First-principles data

PBEsol predicts that LiGaO2 (lithium metagallate) (P6_3/mmc) has a lowest q = 0 optical phonon frequency ν_opt (minus sign if imaginary) of -213.6 1/cm.
r²SCAN predicts that La2Ni3RhSi4 (P-4m2) has a closest Ni–Si contact distance of 2.36 angstrom, a closest Rh–Si contact distance of 2.40 angstrom and a closest La–Ni contact distance of 3.12 angstrom.